When hexagonal niobium diselenide (0001) deposited on fcc copper(100), coincidence cell 3 is calculated with r²SCAN+rVV10, the ideal work of separation (W_sep) is 1.61 J/m2, the shortest interatomic distance across the interface is 2.38 angstrom and the contact potential is 1.21 eV.
We ran r²SCAN+rVV10 on Pm-3m HoHg(100) on Pm-3m Mg3NF3(100) (remark: this method failed a lab check: work of separation) and found that its ideal work of separation (W_sep) is 1.20 J/m2.
We ran r²SCAN+rVV10 on the interface between molybdenum(110) and diniobium carbide (01−11) and found that its separation work is 4.52 J/m2, its W_adh (upper limit 2 × metal surface energy) is 4.52 J/m2, its equilibrium contact angle is 70 ° and its interface distance d_int is 1.96 angstrom.
When trigonal tantalum hemicarbide (01-11) deposited on chalcopyrite silver gallium telluride (103) is calculated with r²SCAN+rVV10 (remark: this method failed a lab check: work of separation), the ideal work of separation (W_sep) is 1.80 J/m2.
When I4/mcm Ta2Ni(110) on R-3m NaHF2(01-12) is calculated with r²SCAN+rVV10 (remark: this method failed a lab check: work of separation), the ideal work of separation (W_sep) is 0.82 J/m2.
When B1 magnesium oxide (100) deposited on cubic YNiBi(100) is calculated with r²SCAN+rVV10, the ideal work of separation (W_sep) is 0.870 J/m2, the shortest interatomic distance across the interface is 1.96 angstrom and the interface dipole is -1.19 eV.
We ran r²SCAN+rVV10 on orthorhombic calcium titanate (001) deposited on tetragonal InGaP2(100) [zincblende (110)] and found that its ideal work of separation (W_sep) is 1.27 J/m2, its shortest interatomic distance across the interface is 1.97 angstrom and its interface dipole is -2.00 eV.
We ran r²SCAN+rVV10 on tetragonal tin dioxide (110) deposited on orthorhombic ScAlN2(110) [wurtzite (10-10)], coincidence cell 2 and found that its ideal work of separation (W_sep) is 1.82 J/m2, its shortest interatomic distance across the interface is 1.99 angstrom and its interface dipole is 1.56 eV.
When cubic LaPd3(110) deposited on cubic zinc sulfide (110) is calculated with r²SCAN+rVV10 (remark: this method failed a lab check: work of separation), the ideal work of separation (W_sep) is 1.42 J/m2.
We ran r²SCAN+rVV10 on Pnma ThS2(100) on F-43m InP(100), fit 4 and found that its ideal work of separation (W_sep) is 0.899 J/m2, its shortest interatomic distance across the interface is 2.21 angstrom and its interface dipole is 0.385 eV.
When tetragonal tin(100) deposited on tantalum nitride (10-11) (P-6m2), coincidence cell 4 is calculated with r²SCAN+rVV10, the ideal work of separation (W_sep) is 3.00 J/m2, the shortest interatomic distance across the interface is 2.83 angstrom and the contact potential is -0.0718 eV.
When Im-3m Nb(100) on I4/mmm Ca4P2O(001) is calculated with r²SCAN+rVV10 (remark: this method failed a lab check: work of separation), the ideal work of separation (W_sep) is 1.36 J/m2.